DFT results

Sr2CuH2Se4O12 (P-1, triclinic), at T = 300 K by r2SCAN => lattice contribution to the thermal conductivity 2.0 W/(m K), lattice thermal conductivity without isotope scattering 2.0 W/(m K), lattice thermal conductivity at a grain size of 100 nm 1.5 W/(m K), lattice heat diffusivity 0.94 mm²/s, constant-volume heat capacity 2.10 MJ/(m³ K)
La4As3Se (I4/mmm, tetragonal) by r2SCAN+rVV10 => modulus of rigidity (G) 44.3 GPa, elastic modulus 111 GPa, transverse contraction ratio 0.25, crystallographic density D_x 6.14 g cm⁻³, modulus of hydrostatic compression 73.9 GPa, universal anisotropy index A^U 1.1
Mg4ZnSiAl4 (Pmmm), 1 + 1 superlattice by LDA (remark: doubtful) => electronic density of states near the Fermi level (within about 0.4 eV) 0.364 states/eV per atom
ZrSe3 (P2_1/m, monoclinic), at T = 300 K by r2SCAN+rVV10 => 50% quantile of the κ_L-weighted phonon frequency distribution 45 cm⁻¹, 90% quantile of the κ_L-weighted phonon frequency distribution 96 cm⁻¹
Rb2HOBr (P2_1/m, monoclinic), (100) surface plane, 13.1 Å thick by HISS => calculated lowest direct band-gap energy E_dir 5.267 eV
DyHO2 (P2_1/m, monoclinic) by MACE-MPA-0 (machine-learned potential) => V/N 11.3 Å³ per atom
Zr3Hf2N4 (P-3m1, trigonal), (0001) biaxial strain, ε = +1.5% by r2SCAN-L => ΔE vs. the undeformed cell 7.211 meV atom⁻¹, mean in-plane normal stress in the tension-positive convention 6.160 GPa
Pt3ScMg2 (P4/mmm, tetragonal) by HSE12 (remark: without LO-TO splitting) => top zone-centre optical mode 353 cm⁻¹
CoPS3 (C2/m, monoclinic) by rVV10 => calculated band gap 0.00 eV
Au3Y3Sb4 (I-43d, cubic) by r2SCAN with spin–orbit coupling => SOC-corrected r2SCAN band gap 0.69 eV
KBa2LaS4 (P2/m) by HSE06 => calculated band gap 2.37 eV
K4AuO (Cmcm), (010) surface by r2SCAN+rVV10 => surface energy 0.18 J/m^2
CrMgC2O6 (C2/m, monoclinic) by r2SCAN+U+rVV10 => formation energy -1.96 eV/atom
KScSe2O8 (C2/m, monoclinic) by r2SCAN shifted to the HSE06 gap => refractive index for 589 nm light polarised parallel to the b-axis 1.66, refractive index n_a at 589 nm 1.67, real part of the refractive index for E ∥ c at 589 nm 1.69
Ca2HfZrN4 (P2/m), at 300 K by r2SCAN => κ_L along a in a single 100 nm grain 7.0 W/(m K), κ_L along b in a single 100 nm grain 8.7 W/(m K), lattice thermal conductivity along the c axis within a single 100 nm grain 4.0 W/(m K)
BeAg2GeS4 (I-4, tetragonal) by r2SCAN => largest linear electro-optic coefficient 4.21 pm/V, maximum electro-optic figure of merit n³r 69.0 pm/V, max. EO figure of merit n³r/ε_r (ε_r parallel to the field) 7.59 pm/V